Q: What does r2SCAN give for Mn4Rh2As3 (space group Amm2)?
A: The 3d-projected local density of states at the Fermi level per eV per manganese atom is 0.36, the 4d-projected local density of states at the Fermi level per eV per rhodium atom is 0.48, the 4s-projected local density of states at the Fermi level per eV per arsenic atom is 0.021 and the 4p-projected local density of states at the Fermi level per eV per arsenic atom is 0.22.